formula	symmetry	functional	result
Ti₂ZrS₃Se₃	P3m1	rev-vdW-DF2	cell volume V 190.5 Å³; number of formula units Z 1; volume per atom 21.17 Å³
CrPd₆Au₂	C2/m	MACE-MPA-0 (machine-learned potential)	cell volume V 286.0 Å³; number of atoms in the cell 18
Ca₂Al₇GaO₁₄	P1	SevenNet-0 (machine-learned potential)	cell volume V 310.6 Å³; number of formula units Z 1; volume per atom 12.94 Å³
Cr5Ge	Cmmm	DFT (PBEsol)	cell volume V 138.4 Å³; number of formula units Z 2
c-BN	-	DFT (r2SCAN)	cell volume V 47.17 Å³; number of atoms in the cell 8
PaUO₅	Pmma	r²SCAN+rVV10	cell volume V (Z = 2) 223.7 Å³
MgIn₂SnN₄	I4̄2m	DFT (r2SCAN)	cell volume V 236.2 Å³; number of formula units Z 2
Ba₂Pd₃AuSn₄	P4̄m2	DFT (r2SCAN)	cell volume V (10 atoms) 248.7 Å³; volume per atom 24.87 Å³